DFT results

K4LiAlF8 (space group C2/m)
functional: PBE+D4
unit cell volume: 420.9 Å³
number of formula units Z: 2

BaCu2O3 (space group Cmmm, no. 65)
functional: DFT (r2SCAN)
unit cell volume (Z = 2): 179.2 Å³
volume per atom: 14.93 Å³

HfTaMo2 (space group P4/mmm, no. 123)
functional: revPBE
unit cell volume: 71.44 Å³
number of atoms in the cell: 4

IrCuN4 (space group Cmmm, no. 65)
functional: DFT-PBEsol
unit cell volume (12 atoms): 120.5 Å³